Simulation summary

We ran HSE06 on a neutral Se-on-Sn antisite defect in rhombohedral TiSn3S6Se2 (No. 166) (24-atom cell, from the pure elements) (remark: doubtful: it includes the strain energy of another functional's geometry) and found that its defect formation enthalpy ΔH_f is 2.32 eV. When tetragonal Ta5AlGe2 (No. 140) (wavelength: 1240, thickness: 10) is calculated with r²SCAN, for the best-conducting or the mean polarisation (remark: above a zero of ε1 at 0.29 eV that is too damped to count), the energy ħω_pl of the lowest plasma resonance (highest-conductivity or mean polarisation) is 20.38 eV.